Computed values

| crystal | symmetry | functional | stiffness matrix element C11 [GPa] | stiffness matrix element C12 [GPa] | stiffness matrix element C13 [GPa] | stiffness matrix element C22 [GPa] | stiffness matrix element C23 [GPa] | stiffness matrix element C33 [GPa] |
|---|---|---|---|---|---|---|---|---|
| CaZn(TeO3)2 | C2/c, no. 15 | r²SCAN+rVV10 | 57.4 | 14.7 | 36.1 | 32.6 | 18.4 | 109 |